Calculated properties

- cubic Ga4As3N [P-43m]: PBEsol bulk modulus 84 GPa